- Rh3PdGa2 (space group P-3m1): PET-OMat-S (machine-learned potential) unit-cell volume 86.15 Å³, number of atoms in the cell 6, volume per atom 14.36 Å³
- tetragonal Ti₃RuRh₂ (space group #123): SevenNet-l3i5 (machine-learned potential) unit cell volume 89.85 Å³, number of formula units Z 1
- orthorhombic WMoO₆ (space group #25): DFT-PBE unit cell volume 115.4 Å³, number of formula units Z 1
- CaCd2P2 (space group P-3m1): PET-MAD-S 1.6 (machine-learned potential) unit cell volume (Z = 1) 112.2 Å³
- monoclinic SbMnSe₅ (space group #11): rVV10 conventional cell volume (Z = 2) 359.8 Å³
- tetragonal MgScSi₂ (space group #123): DFT (LDA) cell volume (Z = 1) 64.70 Å³
- NaSnBr3 (space group P31c): r2SCAN+rVV10 unit cell volume 633.2 Å³, number of atoms in the cell 20
- trigonal Pt₂Al₃ (space group #164): DFT (r2SCAN) unit-cell volume (5 atoms) 79.60 Å³, volume per atom 15.92 Å³
- tetragonal Ta₃CuZn₂ (space group #123): AM05 unit cell volume 90.81 Å³, number of formula units Z 1
- monoclinic PtTa₂Se₆ (space group #12): r2SCAN+rVV10 unit cell volume (Z = 2) 400.9 Å³
- CdIn2I2Cl2 (space group C2/m): r2SCAN+rVV10 unit cell volume 458.1 Å³, number of formula units Z 2
- HfZrO₄ (space group #14): DFT (r2SCAN) volume of the unit cell 151.7 Å³, number of atoms in the cell 12, volume per atom 12.64 Å³
- BaCuBi (space group P63/mmc): DFT-PBEsol cell volume V 179.1 Å³, number of atoms in the cell 6, volume per atom 29.85 Å³
- Ba2Au2CoO2Se2 (space group I4/mmm): hybrid DFT (HSE06) (remark: doubtful: it relaxed to a cell whose proportions differ from the given one's by over 8%) unit cell volume (Z = 2) 355.1 Å³, volume per atom 19.73 Å³
- cubic TcNi₃ (space group #221): DFT-PBEsol unit cell volume (4 atoms) 45.20 Å³
- tetragonal HfAg₃ (space group #123): r2SCAN+D4 cell volume 72.40 Å³, number of atoms in the cell 4
- LaAgSeTe (space group R-3m): DFT-PBEsol cell volume (hexagonal axes, Z = 6) 676.7 Å³, volume per atom 28.19 Å³
- tetragonal MgBeSiS₄ (space group #82): r2SCAN+rVV10 cell volume 275.9 Å³, number of atoms in the cell 14
- rhombohedral Al₂AsP (space group #160): DFT-PBEsol unit cell volume (hexagonal axes) 259.9 Å³, number of formula units Z 3
- orthorhombic Zr₃Co₄Ge₄ (space group #71): DFT-PBEsol cell volume V 319.5 Å³, number of atoms in the cell 22
- triclinic RuP₄: HSEsol unit-cell volume 226.5 Å³, number of atoms in the cell 15, volume per atom 15.10 Å³
- rhombohedral MoSTe (space group #160): DFT (LDA) conventional cell volume (hexagonal axes) 182.9 Å³, number of atoms in the cell 9
- orthorhombic PuI₃ (space group #63): rVV10 unit cell volume 603.5 Å³, number of atoms in the cell 16, volume per atom 37.72 Å³
- orthorhombic MgSnPAs (space group #24): DFT-PBEsol volume of the unit cell 418.0 Å³, number of atoms in the cell 16
- Sc9Mg3O2 (space group P-3m1): DFT (r2SCAN) conventional cell volume 277.9 Å³, number of atoms in the cell 14
- monoclinic CsScH₂P₂O₈ (space group #14): r2SCAN+D3(BJ) volume of the unit cell (Z = 4) 711.4 Å³
- tetragonal Zn₄NiAgGa₂ (space group #123): DFT (r2SCAN) cell volume V (Z = 1) 118.6 Å³
- V2Mo3O14 (space group P3): r2SCAN+rVV10 unit-cell volume 289.8 Å³, number of atoms in the cell 19
- trigonal CaTlSbCl₆ (space group #149): r2SCAN+SOC unit cell volume 293.2 Å³, number of atoms in the cell 9
- monoclinic FeNiP₆ (space group #12): DFT (r2SCAN) unit-cell volume 461.8 Å³, number of formula units Z 4
- tetragonal CaZnBr₄ (space group #88): r2SCAN+rVV10 unit-cell volume (Z = 4) 659.5 Å³
- orthorhombic TiAl (space group #62): EAM (force field) (remark: doubtful: it relaxed to a cell whose proportions differ from the given one's by over 8%) unit-cell volume (8 atoms) 136.6 Å³